We ran r2SCAN on CuNb2O6 (copper niobium oxide) (C2, no. 5) and found that its electron density-of-states effective mass is 8.7 m_e, its effective density of states for electrons at T = 300 K is 6.4e+20 per cm³, its energy distance to the next-lowest conduction band with the same spin orientation is 0.02 eV, its energy offset to the CBM of the other spin channel is 1.27 eV, its hole effective mass m_p* is 9.0 m_e and its density-of-states mass m_d* for holes is 5.8 m_e.